According to r2SCAN, Sn5Te6 (R-3m) has a cell volume V (hexagonal axes) of 1080 Å³ and a number of formula units Z of 3. According to HSE06, Sc2Se3 (Fddd) has a cell volume V (Z = 16) of 1938 Å³.